Calculated properties

I-Cu<sub>2</sub>WS<sub>4</sub> by r2SCAN => net magnetization 0.00 μ_B/atom